| Crystal | Symmetry | Case | Method | Result | observed |
|---|---|---|---|---|---|
| Hg2SO4 | P2/c | - | rVV10 | ΔH_f -1.0 eV per atom | formation enthalpy -743.1 kJ/mol (monoclinic, 298 K) |
| InAlN2 | R-3m | under an applied pressure of 6 GPa | GGA-PBEsol | V/N 10 Å³ per atom | - |